First-principles data

Calculations on double perovskite NaGdMgWO6 with DFT (r2SCAN) yield a number of 2p electrons per oxygen atom in filled states of 5.0 and a band center ε_2p − E_VBM of occupied O states of -2.02 eV.

With r2SCAN+rVV10, we obtain for FeTaSe4 (space group Pmn21, no. 31) a number of 3d electrons per iron atom in filled states of 6.7, a mean energy of the filled iron 3d states measured from the Fermi level of -2.41 eV, a number of 5d electrons per tantalum atom in filled states of 3.8, a number of 4p electrons per selenium atom in filled states of 4.3 and a mean energy of the filled selenium 4p states measured from the Fermi level of -3.46 eV.